Calculated properties

CsKPdCl4 (space group Pmmm) was studied in LAK (remark: doubtful: it includes the strain energy of another functional's geometry), where its formation energy per atom equals -1.73 eV/atom.
Within r2SCAN+rVV10, Pb2SnAs2S6 (space group P-3) is found to have a calculated band gap of 0.94 eV.
CoPt3O8 (space group R-3m) was studied in r2SCAN+rVV10 (remark: without LO-TO splitting), where its top zone-centre optical mode equals 620 cm⁻¹.
Within r2SCAN+U, Ba2La2CoTe2O12 (01-15) (space group R-3) (outermost layer LaO2, subsurface Ba) is found to have an E_surf of 1.28 J m-2.
Within r2SCAN+rVV10, hexagonal ZrB2 (10-11) on cubic TiC (100) is found to have a work of separation (WoS) of 2.90 J m-2, a shortest interatomic distance across the interface of 1.65 Å and a contact potential difference (CPD) of -0.356 eV.
Within r²SCAN, NaGe3P3 (space group Pmc21) is found to have a powder d_eff of 13.0 pm/V, a largest nonlinear optical coefficient d with fundamental and second harmonic polarised in the same direction of 27.1 pm/V and a Miller's rule coefficient Δ of 0.032 pm/V.
Within r²SCAN, the (101) surface of BaCu5AgP2 (space group P4/mmm) (ending in P over Cu) is found to have a work function φ of 3.89 eV.
Within HSE, RbKTe (space group F-43m) is found to have a calculated band gap of 2.84 eV.